{"formula": "strontium tellurate (SrTeO4)", "sg": "#60", "case": "electron carriers", "xc": "HSE06 + spin-orbit coupling", "Seebeck coefficient at 300 K (doping 1e+18 per cm³) [μV/K]": -415, "Seebeck coefficient at 300 K (doping 1e+19 per cm³) [μV/K]": -223, "Seebeck coefficient at 300 K (doping 1e+20 per cm³) [μV/K]": -76}
{"formula": "smithsonite (zinc(II) carbonate)", "case": "electron carriers", "xc": "r2SCAN + spin-orbit coupling", "Seebeck coefficient at 300 K (doping 1e+18 per cm³) [μV/K]": -511, "Seebeck coefficient at 300 K (doping 1e+19 per cm³) [μV/K]": -315, "Seebeck coefficient at 300 K (doping 1e+20 per cm³) [μV/K]": -136, "Seebeck coefficient at 300 K (doping 1e+21 per cm³) [μV/K]": -38}